Simulation summary

crystal; symmetry; system; theory; result
Fe4NiRh5; P4/mmm; -; r²SCAN; "imaginary part of the interband dielectric function at 0.5 eV 27; imaginary part of the interband dielectric function at 0.75 eV 32; imaginary part of the interband dielectric function at 1 eV 35; imaginary part of the interband dielectric function at 1.25 eV 30; imaginary part of the interband dielectric function at 1.5 eV 30; imaginary part of the interband dielectric function at 2 eV 29"
tin(IV) sulfite; P2₁/c; mobile electrons; HSE06+SOC; "thermopower S with 1e+18 carriers/cm³ at 300 K -538 uV/K; thermopower S with 1e+19 carriers/cm³ at 300 K -341 uV/K; thermopower S with 1e+20 carriers/cm³ at 300 K -160 uV/K; thermopower S with 1e+21 carriers/cm³ at 300 K -44 uV/K"